DFT results

[r²SCAN] tetragonal Mg6PdCu in No. 139: magnitude of e²qQ/h at the Cu site = 6.88 MHz, highest ν_NQR(Cu) = 3.44 MHz
[r²SCAN] HfTiSnC in P-6m2: magnitude of e²qQ/h at the Ti site = 9.86 MHz, highest ν_NQR(Ti) = 2.11 MHz, principal component of the electric field gradient at the carbon site = 0.18 ×10²¹ V/m², C quadrupolar asymmetry parameter ηQ = 0.00
[r2SCAN+rVV10] monoclinic RbNaPbSe2 in No. 12: magnitude of e²qQ/h at the Na site = 0.860 MHz, highest ν_NQR(Na) = 0.480 MHz, principal component of the electric field gradient at the lead site = -11.3 ×10²¹ V/m², Pb quadrupolar asymmetry parameter ηQ = 0.67
[r2SCAN+U] trigonal CeCrSbO6 in No. 163: magnitude of e²qQ/h at the Sb site = 47.0 MHz, highest ν_NQR(Sb) = 14.1 MHz, principal component of the electric field gradient at the oxygen site = -6.77 ×10²¹ V/m², O quadrupolar asymmetry parameter ηQ = 0.91, magnitude of e²qQ/h at the O site = 4.19 MHz, highest ν_NQR(O) = 1.12 MHz